When interstitial F in Ti2Ge3Si (Pmma) is calculated with r2SCAN, the E_bind (single F interstitial) is 0.77 eV, the relaxation volume of one F interstitial is 16.4 Å³ and the change in total cell magnetisation on addition of one fluorine atom is 0.00 μ_B.
We ran r2SCAN on a F(i) center in Hf3ZnN (Cmcm) and found that its E_bind (single F interstitial) is 3.09 eV, its relaxation volume of one F interstitial is 7.0 Å³ and its change in total cell magnetisation on addition of one fluorine atom is 0.00 μ_B.